First-principles data

MACE-MPA-0 (machine-learned potential) predicts that cubic F₃KZn has a volume of the unit cell of 70.97 Å³, a number of formula units Z of 1 and a volume per atom of 14.19 Å³.
DFT (r2SCAN) gives P₃Sr [C2/m] a volume of the unit cell (16 atoms) of 356.5 Å³ and a volume per atom of 22.28 Å³.
MACE-MPA-0 (machine-learned potential) gives AuCaCdGe₂ [I-4m2] a volume of the unit cell (10 atoms) of 216.7 Å³ and a volume per atom of 21.67 Å³.
EAM (force field) gives Au [Fm-3m] a volume of the unit cell (4 atoms) of 67.92 Å³.
DFT (r2SCAN) predicts that MgTaRu2 [Fm-3m] has a volume of the unit cell of 240.3 Å³ and a number of formula units Z of 4.
DFT (r2SCAN) gives B₅MgV₂ [R-3m] a volume of the unit cell (hexagonal axes, Z = 6) of 425.8 Å³.
DFT (r2SCAN) predicts that PbCl2-type Sb₂Zr has a volume of the unit cell of 291.4 Å³ and a number of formula units Z of 4.
DFT (r2SCAN) predicts that EuHIO [C2/m] has a volume of the unit cell (16 atoms) of 369.8 Å³.
PET-OMat-S (machine-learned potential) predicts that Ir₅Pd₂RhZr₈ [Cm] has a volume of the unit cell of 599.6 Å³ and a number of atoms in the cell of 32.
PET-OMAD-S (machine-learned potential) predicts that CdAs2 [I4122] has a volume of the unit cell (Z = 4) of 297.3 Å³ and a volume per atom of 24.78 Å³.
DFT (r2SCAN) gives AlGeLaPt [Cmcm] a volume of the unit cell (16 atoms) of 337.0 Å³.
DFT (r2SCAN) predicts that F₆GaK₂Li [Fm-3m] has a volume of the unit cell (Z = 4) of 496.4 Å³.